Computed values

Task: estimate the DFT-r2SCAN result for K3AsO4 in Pnma, no. 62.
Answer: volume of the conventional unit cell 577.9 Å³ and number of formula units Z 4

Task: estimate the DFT-r2SCAN result for KHBr2 in I4/mcm, no. 140.
Answer: volume of the conventional unit cell (Z = 4) 443.3 Å³

Q: What does GFN1-xTB (tight binding) give for ordered GaSb0.25As0.75 in Pm, no. 6?
A: The volume of the conventional unit cell (8 atoms) is 202.3 Å³.

Q: What does PBEsol+D3(BJ) give for MgIn2P2 in P6_3/mmc, no. 194?
A: The volume of the conventional unit cell is 215.2 Å³ and the number of formula units Z is 2.

Q: What does PET-OMat-S (machine-learned potential) give for SrZn2AlGe in Fmm2, no. 42?
A: The volume of the conventional unit cell (Z = 4) is 420.4 Å³.

Task: estimate the DFT-PBEsol result for MgZnTiSnO6 in R3, no. 146.
Answer: volume of the conventional unit cell (hexagonal axes) 325.5 Å³ and number of atoms in the cell 30

Task: estimate the DFT-PBEsol result for Cd7ZnS7Se in R3m, no. 160.
Answer: volume of the conventional unit cell (hexagonal axes) 1176 Å³ and number of formula units Z 3

Q: What does PET-OMAD-S (machine-learned potential) give for B6N3AsP2 in P31m, no. 157?
A: The volume of the conventional unit cell (12 atoms) is 107.9 Å³.

Q: What does PET-MAD-S 1.6 (machine-learned potential) give for MnP-type PdSn?
A: The volume of the conventional unit cell (8 atoms) is 156.5 Å³.

Task: estimate the r2SCAN+rVV10 result for sulvanite Cu3NbS4 in P-43m.
Answer: volume of the conventional unit cell (8 atoms) 161.0 Å³ and volume per atom 20.13 Å³

Q: What does OFR2 give for fluorite-type PtAl2 in Fm-3m, no. 225?
A: The volume of the conventional unit cell is 204.1 Å³ and the number of formula units Z is 4.

Q: What does DFT-PBEsol give for fcc In?
A: The volume of the conventional unit cell is 102.6 Å³ and the number of atoms in the cell is 4.

Q: What does PET-OMAD-S (machine-learned potential) give for Rb3AuBr2 in Immm?
A: The volume of the conventional unit cell (12 atoms) is 484.9 Å³.

Task: estimate the DFT-PBEsol result for NbTiSi4 in Amm2, no. 38.
Answer: volume of the conventional unit cell (12 atoms) 171.8 Å³ and volume per atom 14.31 Å³

Q: What does r2SCAN+rVV10 give for Na3Sb2Br9 in C2, no. 5?
A: The volume of the conventional unit cell is 884.2 Å³, the number of formula units Z is 2 and the volume per atom is 31.58 Å³.

Task: estimate the DFT-r2SCAN result for NaPtHg in F-43m, no. 216.
Answer: volume of the conventional unit cell (12 atoms) 270.4 Å³ and volume per atom 22.53 Å³

Q: What does r2SCAN+D4 give for BiAsTeSe2 in P21/c?
A: The volume of the conventional unit cell is 590.6 Å³ and the number of atoms in the cell is 20.

Task: estimate the r2SCAN+U result for NiSeO3 in Pnma, no. 62.
Answer: volume of the conventional unit cell 220.6 Å³, number of formula units Z 4 and volume per atom 11.03 Å³

Task: estimate the DFT-HSE06 result for ZrSiO4 in F-43m, no. 216.
Answer: volume of the conventional unit cell (24 atoms) 556.6 Å³ and volume per atom 23.19 Å³

Task: estimate the AM05 result for Ag2CdSnBr6 in R3, no. 146.
Answer: volume of the conventional unit cell (hexagonal axes, Z = 3) 872.9 Å³

Task: estimate the SCAN result for OsSe2 in Pnnm.
Answer: volume of the conventional unit cell 109.0 Å³ and number of formula units Z 2

Q: What does DFT-PBEsol give for CdHg4Se3STe in C222_1, no. 20?
A: The volume of the conventional unit cell is 1161 Å³ and the number of formula units Z is 4.

Q: What does DFT-r2SCAN give for CrTe in I-4m2, no. 119 (remark: not the ground state)?
A: The volume of the conventional unit cell is 109.4 Å³, the number of atoms in the cell is 4 and the volume per atom is 27.35 Å³.

Q: What does WC give for GaAl2SbP2 in P3m1, no. 156?
A: The volume of the conventional unit cell (Z = 1) is 140.6 Å³.

Q: What does EAM (force field) give for Co2Pd2Pt3 in Imm2, no. 44?
A: The volume of the conventional unit cell (14 atoms) is 192.5 Å³.

Q: What does DFT-HSE06 give for LaScNi2 in Amm2, no. 38?
A: The volume of the conventional unit cell is 155.8 Å³ and the number of formula units Z is 2.

Task: estimate the DFT-r2SCAN result for Cu2CdSnTe4 in I-42m.
Answer: volume of the conventional unit cell 484.2 Å³ and number of formula units Z 2

Task: estimate the PBE+U result for AuFeHf2F11 in C2/m.
Answer: volume of the conventional unit cell (Z = 2) 465.3 Å³

Task: estimate the LDA+SOC result for SnCuO2 in P4mm, no. 99.
Answer: volume of the conventional unit cell 57.14 Å³ and number of atoms in the cell 4

Task: estimate the DFT-PBEsol result for HfTiNbN3 in I4mm.
Answer: volume of the conventional unit cell (12 atoms) 126.3 Å³

Q: What does DFT-PBEsol give for Ba3In2O5F2 in I4/mmm?
A: The volume of the conventional unit cell is 395.0 Å³ and the number of formula units Z is 2.

Q: What does r2SCAN+rVV10 give for SeO3 in Ama2, no. 40?
A: The volume of the conventional unit cell (16 atoms) is 226.4 Å³.